Compound, Symmetry, System, Theory, Result
ScHfZn6, "Amm2, #38", -, DFT (r2SCAN), field gradient Vzz (Sc) -2.08 ×10²¹ V/m²; field gradient's asymmetry (Sc) 0.42; quadrupole coupling size (Sc) 11.1 MHz; highest NQR line (Sc) 2.33 MHz; field gradient Vzz (Hf) -12.6 ×10²¹ V/m²; field gradient's asymmetry (Hf) 0.25
CaMn2O(PO4)2, Pnma, -, r²SCAN+U, energy above hull 4 meV/atom; density 3.55 g/cm³
CaPtAl9, P63/mmc, -, DFT (r2SCAN), bulk modulus 83 GPa
Cu2ZnHfS4, I-42m, -, DFT (r2SCAN), largest shear thickness coupling k2 0.4 %; largest clamped film e31f 0.12 C/m²; largest harvesting figure 0.18 GPa
monoclinic Lu4Al2O9, -, -, DFT (r2SCAN), density 7.70 g/cm³; energy above competing phases 41 meV/atom; cohesive energy 7.00 eV/atom
kappa-AlF3, -, holes, r²SCAN with spin–orbit coupling, highest power factor over relaxation time (300 K) 18 ×10¹⁰ W/(m K² s); highest power factor over relaxation time (600 K) 29 ×10¹⁰ W/(m K² s)
Hf3Zr3N2, "R32, #155", pressure: 9 GPa, DFT (r2SCAN), change in volume -5.245 %
La2CuAlO6, "P2_1/c, #14", -, r²SCAN+U, density 6.86 g/cm³; energy above competing phases 24 meV/atom
TaCrSi, "Pnma, #62", -, DFT (r2SCAN), resistivity times mean free path along worst axis 60.1 ×10⁻¹⁶ Ω m²
NiRhAs, "Pnma, #62", -, DFT (r2SCAN), unscreened plasma energy of free electrons 2.88 eV; least unscreened plasma energy over polarisations 2.70 eV; lowest plasmon 22.42 eV; sunlight absorbed by an opaque piece 46 %; daylight through a 10 nm film 23 %; width of hyperbolic range 0.00 eV
Li(110) deposited on TaN(10−11) (ε-TaN structure), -, -, r²SCAN+rVV10, spacing 1.35 Å
Ta3Be2, "P4/mbm, #127", -, DFT (r2SCAN), unscreened plasma energy of free electrons 4.76 eV; least unscreened plasma energy over polarisations 4.17 eV; lowest plasmon 21.26 eV; plasmonic quality −ε1/ε2 at 633 nm 0.24; sunlight absorbed by an opaque piece 42 %; daylight through a 10 nm film 36 %